Simulation summary

According to LDA (VWN), NbRh5 (Cmmm) (-1.2% biaxial strain in the (001) plane) has a theoretical energy band gap of 0.00 eV.
According to HSE06 + SOC, negative charge carriers (e⁻) in tantalum trisulfide (P2₁/m) has a Seebeck coefficient at 900 K and a carrier concentration of 1e+18 cm⁻³ of -87 uV/K, a Seebeck coefficient at 900 K and a carrier concentration of 1e+19 cm⁻³ of -194 uV/K, a Seebeck coefficient at 900 K and a carrier concentration of 1e+20 cm⁻³ of -197 uV/K and a Seebeck coefficient at 900 K and a carrier concentration of 1e+21 cm⁻³ of -37 uV/K.
According to r²SCAN+rVV10 with HSE06 band edges, oxygen incorporated on the antimony sublattice in ordered Ga₀.₇₅Al₀.₂₅Sb (P4̄3m) (optimal growth conditions for forming the defect) (remark: further charges may be stable) has a defect formation energy at the valence band maximum (q = +1) of 3.91 eV, a defect formation energy at the valence band maximum (q = 0) of 4.41 eV and a defect formation energy at the valence band maximum (q = -1) of 4.75 eV.
According to PET-MAD-S 1.6 (machine-learned potential), Al1 F6 Li1 Rb2 (P3̄m1) ((112̄0) plane strained biaxially by -1%) (remark: without LO-TO splitting) has a maximum zone-center phonon frequency (no LO-TO splitting) of 727 1/cm.
According to r2SCAN meta-GGA, C1 N2 Zr3 (Immm) has a mean phonon frequency ⟨ω⟩ for Zr atoms of 199 1/cm, a mean phonon frequency ⟨ω⟩ for C atoms of 559 1/cm and a mean phonon frequency ⟨ω⟩ for N atoms of 458 1/cm.
At the r²SCAN+rVV10 level, hexagonal InGaO₃(101̄0) (P6₃/mmc) shows a surface electron affinity Eea calculated with a semilocal XC functional of 4.40 eV and a semilocal ionisation potential IP = E_vac − EV of 6.61 eV.
At the r²SCAN with HSE06 band edges level, nitrogen incorporated on the oxygen sublattice in Nb2 O15 P4 (P2₁) (at (0.48, 0.77, 0.72) on Wyckoff site 2a, growth optimized to form this defect) shows a defect formation energy at the valence band maximum (q = +2) of -1.45 eV, a defect formation energy at the valence band maximum (q = 0) of 3.01 eV and a defect formation energy at the valence band maximum (q = -1) of 5.42 eV.
At the r²SCAN+D3(BJ) level, thiourea (CH₄N₂S) phase VI (pressurized to 1.5 GPa) shows a hole effective mass (harmonic mean over directions) of 1.770 mₑ.
At the r²SCAN+rVV10 with HSE06 band edges level, an oxygen monovacancy in kermesite (antimony oxysulfide) (P1̄) (lattice site 2i, frac. coords [0.07, 0.91, 0.07]) (remark: further charges may be stable) shows an ε(2+/0) − Ev of 1.74 eV and an Ec − ε(2+/0) of 0.22 eV.
According to DFT-LDA, BeCu2GeS4 (Ama2) has a CBM effective mass of 0.34 mₑ.
According to r²SCAN + SOC, Ni2 Ru1 V1 (P4/mmm) has a V orbital moment for magnetization along the c axis of -0.007 μB, a Ni orbital moment for magnetization along the c axis of 0.025 μB, a V orbital moment for magnetization along the a axis of -0.004 μB and a Ni orbital moment for magnetization along the a axis of 0.021 μB.
At the r2SCAN meta-GGA level, Ag16 Ge7 Hg8 S32 W1 (P1) (remark: the magnetic order is undecided) shows a magnetic moment per atom of 0.03 Bohr magnetons per atom.
At the r2SCAN meta-GGA level, Rh2 Ru1 Sc4 Sn1 (R3̄m) shows a worst-axis ρ0λ of 18.8 ×10⁻¹⁶ Ω m².
According to r²SCAN+rVV10, Pb2 Se6 Sn3 (C2/m) has a mean Pb Bader volume of 26.5 Å3, a mean Sn Bader volume of 21.7 Å3 and a mean Se Bader volume of 33.0 Å3.
At the r2SCAN meta-GGA level, Ca1 Pd4 Pt2 (I4/mmm) shows a hyperbolic bandwidth of 0.00 eV and a mean interband ε″ (800–2500 nm) of 33.
At the HSE06 hybrid DFT level, N2 O1 Zr2 (I4/mmm) shows a theoretical energy band gap of 2.72 eV.